Computed values

When triclinic KLi3GeO4 [P-1, No. 2] is calculated with r2SCAN, the K 3p orbital occupancy per atom is 6.0, the barycentre of the filled part of the K 3p band referenced to the valence band edge Ev is -11.56 eV, the Ge 4s orbital occupancy per atom is 0.5, the barycentre of the filled part of the Ge 4s band referenced to the valence band edge Ev is -5.88 eV, the Ge 4p orbital occupancy per atom is 1.0 and the barycentre of the filled part of the Ge 4p band referenced to the valence band edge Ev is -3.07 eV.
When SrPbMo2O8 [I-4] is calculated with HSE06, the calculated band gap is 4.38 eV.
When monoclinic ZnMoO4 [C2/c, No. 15] is calculated with r²SCAN+rVV10, the zz component of the Zn electric-field-gradient tensor in its principal axis system is 6.09 ×10²¹ V/m², the (Vxx − Vyy)/Vzz at the Zn site is 0.29, the magnitude of the Zn quadrupole coupling constant is 18.0 MHz, the frequency of the uppermost Zn NQR line is 5.30 MHz, the zz component of the Mo electric-field-gradient tensor in its principal axis system is 12.4 ×10²¹ V/m² and the (Vxx − Vyy)/Vzz at the Mo site is 0.69.
When monoclinic La8Co2Ni [Cm, No. 8] is calculated with r2SCAN, the zz component of the Co electric-field-gradient tensor in its principal axis system is -7.69 ×10²¹ V/m², the (Vxx − Vyy)/Vzz at the Co site is 0.33, the magnitude of the Co quadrupole coupling constant is 78.1 MHz, the frequency of the uppermost Co NQR line is 16.6 MHz, the zz component of the Ni electric-field-gradient tensor in its principal axis system is -8.62 ×10²¹ V/m² and the (Vxx − Vyy)/Vzz at the Ni site is 0.71.
We ran PBEsol on rhombohedral ordered Mg0.5Cd0.5S [R3m, No. 160] ([0001] axis strained uniaxially by +0.5%) and found that its strain-induced change in total energy is 0.092 meV atom⁻¹ and its σ (uniaxial, tension positive) is 0.339 GPa.
In experiments on CoAs (CoP type, Pnma), the formation enthalpy is -13.6 kcal/mol, or -0.295 eV/atom (298 K). We ran rSCAN on hexagonal CoAs [P63/mmc, No. 194] (remark: doubtful: it includes the strain energy of another functional's geometry) and found that its formation energy from the elements is -0.20 eV atom⁻¹.
When orthorhombic Ca2Au3Ga [Fmmm, No. 69] is calculated with r2SCAN, the bare Drude plasma energy is 5.07 eV, the minimum Drude plasma frequency over polarization directions is 5.01 eV, the energy of the lowest plasmon mode is 11.32 eV, the negative of the ratio of the real to the imaginary part of the permittivity at 633 nm is 1.1, the opaque-surface solar absorptance α_sol is 32 % and the visible light transmittance of a 10 nm film is 45 %.
We ran r2SCAN on cubic Ga17Al12 [I-43m, No. 217] and found that its R at λ = 450 nm is 92 %, its R at λ = 550 nm is 92 %, its R at λ = 633 nm is 92 % and its R at λ = 650 nm is 92 %.
When monoclinic TeO2F2 [P21/c, No. 14] is calculated with diffusion Monte Carlo on cohesion (with LDA's fixed nodes, against r²SCAN+rVV10), the diffusion Monte Carlo correction to the cohesive energy is -0.44 eV atom⁻¹.
When In0.125Al0.375Ga0.5As/AlAs, (001) orientation, at the in-plane lattice constant of AlAs is calculated with HSE06 + SOC, the conduction band offset Ec(second layer) − Ec(first layer) is -0.115 eV, the valence band offset Ev(first layer) − Ev(second layer) is 0.437 eV, the calculated energy gap of the first layer is 1.67 eV and the calculated energy gap of the second layer is 1.99 eV.
We ran PBE0 on the F_O–Y_Hf pair in baddeleyite-type HfO2 and found that its pairing energy (F_O^• + Y_Hf^× -> (F_O-Y_Hf)^•, positive if bound) is 0.28 eV, its pairing energy (F_O^• + Y_Hf′ -> (F_O-Y_Hf)^×, positive if bound) is 0.52 eV and its pairing energy (F_O^× + Y_Hf′ -> (F_O-Y_Hf)′, positive if bound) is 0.40 eV.
When triclinic C18H22N2O10 [P-1, No. 2] is calculated with r²SCAN+rVV10, the average C Bader charge is 0.40 e, the average H Bader charge is 0.36 e, the average O Bader charge is -1.25 e and the average N Bader charge is -1.32 e.